* SiS2 in C2/c: r2SCAN magnetic moment 0.00 μB per formula unit
* AsGdNi in P-6m2: r2SCAN magnetic moment per formula unit 7.3 μB
* BaN2Zr in R-3m: r2SCAN+rVV10 magnetic moment 0.00 μB/formula unit
* Al3Mo2Zn9 in P-3m1: r2SCAN total magnetic moment per formula unit 0.00 μB
* Li2CrTi3N6 in Pm: r2SCAN total magnetization per formula unit 0.00 μB
* C5VW4 in P63/mmc: r2SCAN (remark: the magnetic order is undecided) magnetic moment per formula unit 0.00 μB
* Pb2Pd3S2 in Cmmm: PBE net moment per formula unit 0.00 μB
* Na3SbTe4 in I-43m: r2SCAN+rVV10 total magnetic moment per formula unit 0.00 μB
* AsFe4Sb in Imma: rev-vdW-DF2 (remark: another spin order may be lower) magnetic moment 7.92 μB/formula unit
* Co4HfNb2V5 in I4/mmm: r2SCAN (remark: doubtful; another spin order may be lower) net magnetic moment 5.17 μB per formula unit
* MgVO2 in Fd-3m: HSE06 magnetic moment per formula unit 0.00 μB
* Co8Fe4Ga3Ge in R-3m: r2SCAN total spin moment 21.22 μB per formula unit
* N6Ti3W in Ia-3: r2SCAN total magnetic moment 0.00 μB per formula unit
* LiSrP in Pnma: PBEsol magnetic moment 0.00 μB/formula unit
* Co7Ni in P-6m2: PBEsol total magnetic moment 11.65 μB/formula unit
* GeNaTm in Pnma: r2SCAN (remark: 4f moments left out) magnetic moment per formula unit 0.00 μB
* MnGaGe in I4/mmm: r2SCAN total magnetic moment 3.05 μB per formula unit
* Bi3NZr in P2/m: r2SCAN net magnetic moment 0.00 μB per formula unit
* BiIn5Pt3 in P3m1: r2SCAN+rVV10 total spin moment 0.00 μB per formula unit
* Pt4S3Se7V in P3m1: r2SCAN (remark: another spin order may be lower) magnetic moment 1.20 μB per formula unit
* Sc3Ti in Pmm2: r2SCAN total magnetic moment 0.00 μB/formula unit
* LiNaO4Sc2 in R-3m: r2SCAN magnetic moment per formula unit 0.00 μB
* AlB2Ir5Mg2 in P4/mbm: r2SCAN net magnetic moment 0.00 μB/formula unit
* B2 PuSe: WC (remark: another spin order may be lower) magnetic moment 5.92 μB/formula unit
* Mn2Sn in P4/nmm: PBEsol+SOC (remark: doubtful; other calculations of this phase find no net moment) total spin moment 1.55 μB/formula unit
* Ni2H in P-3m1: HSE06 (remark: other calculations of this phase find no net moment) total spin moment 1.44 μB per formula unit
* H2NiRh in R-3m: PBEsol magnetic moment per formula unit 0.00 μB
* Sr24PaV15O64 in R3m: r2SCAN net moment 0.00 μB/formula unit
* Al2GdNi9 in R-3m: PBE+U (remark: another spin order may be lower) total moment μ_tot 5.45 μB per formula unit
* NiO6V2 in P21/c: r2SCANh total spin moment per formula unit 0.00 μB
* Br4Li2Ni in Cmmm: r2SCAN+U magnetic moment 0.00 μB/formula unit
* BiSnTe2 in R-3m: r2SCAN+rVV10 total spin moment per formula unit 0.00 μB